Computed values

Formula, Space group, Case, Method, Remark, Result
antiperovskite Mg3BiN, -, "vacant Bi site, in the growth that favours it most", r2SCAN with HSE06 band edges, -, formation energy with the Fermi level at midgap 1.22 eV
BaIrPdO6, P312, -2.4% biaxial strain in the (0001) plane, MS1, -, V/N 15.0 Å^3/atom
rhombohedral Ga3Al2P4N, "R3m, no. 160", -, HSE06, -, V/N 18.6 Å^3/atom
rhombohedral Pt2AuIn4(10-11), "R-3m, no. 166", -, r²SCAN, "on (10−11), next to Pt", r2SCAN H2(g) dissociative chemisorption barrier 0.534 eV; r2SCAN TS energy for H2 dissociation relative to the gas-phase molecule and clean surface 0.53 eV
SrNiCuAl5, Imm2, -, r²SCAN, -, Sr 4d partial density of states at the Fermi level per eV per Sr atom 0.26; Ni 3d partial density of states at the Fermi level per eV per Ni atom 0.29; Cu 3d partial density of states at the Fermi level per eV per Cu atom 0.063; Al 3p partial density of states at the Fermi level per eV per Al atom 0.23
triclinic Cu5O4(PO4)2, "P-1, no. 2", -, r²SCAN, -, hole effective mass mh* at 43° from [100] 1.2 m0; effective hole mass along a direction tilted 38° from the normal to the a–b plane 27 m0; hole effective mass at 15° from the b axis 46 m0
monoclinic Sr2TiO(PO4)2, "Cc, no. 9", "Ho at the Sr position, site 4a at 0 0.38 0.5, in the growth that favours it most", r2SCAN with HSE06 band edges, further charges may be stable, formation energy with the Fermi level at midgap -0.63 eV
cubic La6Ga2NO, "Fm-3m, no. 225", "neutral La self-interstitial, 30-atom cell", GGA-PBEsol, -, average DOS within approximately ±0.4 eV of the Fermi level 0.724 states/eV per atom
MoFe3, I4/mmm, -, GGA-PBEsol, doubtful, min. optical phonon freq. at Γ (imag. as negative) 183.4 cm⁻¹
F-43m GaSb(110) on Pm-3m Ca3BiN(110), -, -, r2SCAN+rVV10, -, work of interfacial separation 0.616 J m⁻²; shortest interatomic distance across the interface 2.96 angstrom
monoclinic Cd2Si2As3P(101), "C2, no. 5", "terminated by As over Cd2Si2AsP, from the bulk band edges", HSE06, -, surface EA 3.81 eV
AlB2P2As, P21, "neutral B vacancy (next to 4 P), 48-atom cell, from the pure elements", LDA, doubtful: it includes the strain energy of another functional's geometry, defect formation energy 1.97 eV
orthorhombic Y4Bi3As, "Cmmm, no. 65", -, r2SCAN+rVV10, -, V/N 29.4 Å^3/atom
Y2Ge2O7, P43212, "neutral Y vacancy, Y-rich", r²SCAN, -, unrelaxed E_form 17.01 eV; variation of the total magnetic moment 1 μB
Ca2B8O15, P-1, -, r²SCAN, -, opposite-spin valence band edge below the VBM 0.11 eV; absolute difference between majority- and minority-spin CBM energies 3.16 eV
tetragonal LaIr2Si2N, "I4/mmm, no. 139", -, r²SCAN, -, nitrogen electric field gradient (Vzz) -0.57 ×10²¹ V/m²; EFG asymmetry parameter η at the N site 0.00; size of the N NMR quadrupolar coupling CQ 0.282 MHz; frequency of the uppermost N NQR line 0.211 MHz
tetragonal Sr2NiIr3Ga4, "P-4m2, no. 115", -, r²SCAN, -, L* value 81; a* value 2; colour coordinate b* 3; metric chroma C*ab 3
orthorhombic Ta2CuAu, "Pmm2, no. 25", -, r²SCAN, -, Ta 5d PDOS per atom integrated over occupied states 4.1; normalized first moment of the occupied Ta 5d projected density of states about EF -2.47 eV; Cu 3d PDOS per atom integrated over occupied states 9.7; normalized first moment of the occupied Cu 3d projected density of states about EF -3.41 eV; Au 5d PDOS per atom integrated over occupied states 9.5; normalized first moment of the occupied Au 5d projected density of states about EF -5.69 eV
hexagonal WSe2, "P-6m2, no. 187", at 300 K, r2SCAN+rVV10, -, "median phonon group velocity (heat-carrying modes, minimum-κ direction) 1.3 km/s; median phonon lifetime (heat-carrying modes, minimum-κ direction) 230 ps"
amorphous Ge10Te60Se30, -, -, r2SCAN+rVV10, a learned potential made the glass, "vibrational specific heat (harmonic, T = 500 K) 0.229 J g⁻¹ K⁻¹; vibrational specific heat (harmonic, T = 600 K) 0.230 J g⁻¹ K⁻¹"
ilmenite-type LiNbO3, R-3, N on O's site, r2SCAN with HSE06 band edges, further charges may be stable, emission bandwidth at room temperature for electron capture by a center of charge 0 0.75 eV
hexagonal La3PdAl3Ge2, "P-62m, no. 189", -, r²SCAN, -, V/N 22.9 Å^3/atom
Fm-3m Pt(111) on Pm-3m FeNi3(111), -, -, r2SCAN+rVV10, -, work of interfacial separation 4.62 J m⁻²; shortest interatomic distance across the interface 2.40 angstrom; Φ(film) − Φ(substrate) 0.601 eV
triclinic C2H4N2O4, "P-1, no. 2", -, HSE06, -, theoretical direct gap Eg^dir 5.66 eV; theoretical band gap with SOC 5.64 eV